{"formula": "PbTi0.5Zr0.5O3/KNbO3 interface, coherently strained to (001)-oriented GdScO3", "xc": "a dielectric-dependent hybrid+SOC", "remark": "this method failed a lab check: barrier for electrons", "electron barrier from the first layer into the second [eV]": -1.091}
{"formula": "In1 N1 O2 Zn2", "sg": "Cmc2_1", "case": "in the unit cell of Zn2GaNO2", "xc": "HSE06", "calculated smallest direct gap [eV]": 1.875}
{"formula": "ordered Hf0.875Ti0.125O2", "sg": "P-1", "case": "free holes", "xc": "r2SCAN+SOC", "highest power factor over relaxation time (300 K) [×10¹⁰ W/(m K² s)]": 13, "highest power factor over relaxation time (600 K) [×10¹⁰ W/(m K² s)]": 21, "highest power factor over relaxation time (900 K) [×10¹⁰ W/(m K² s)]": 24}
{"formula": "intermetallic In2Mg", "sg": "I4/mcm", "xc": "HSEsol", "volume [Å³ per atom]": 24.3}
{"formula": "Tl2Ag2NpSe4 (thallium silver neptunium selenide)", "sg": "C2/m", "xc": "r2SCAN+rVV10", "electron density of states mass [m_e]": 6.2, "effective density of conduction states at 300 K [per cm³]": 3.9e+20, "distance to the next conduction band of its spin [eV]": 0.01, "hole mass [m_e]": 1.1, "hole density of states mass [m_e]": 1.5, "effective density of valence states at 300 K [per cm³]": 4.6e+19}
{"formula": "Rb3Tl2PuO6 (rubidium thallium plutonium oxide)", "sg": "C2/m", "xc": "r²SCAN", "site moments (Pu) [μB]": 1.15}
{"formula": "Cs2CaClI3", "sg": "Immm", "case": "(010) surface, 12.1 Å film", "xc": "r²SCAN", "calculated smallest direct gap [eV]": 4.547}
{"formula": "Ti3TaCo8", "sg": "P-4m2", "xc": "SOGGA11", "remark": "doubtful: it includes the strain energy of another functional's geometry", "formation energy [eV per atom]": -0.24}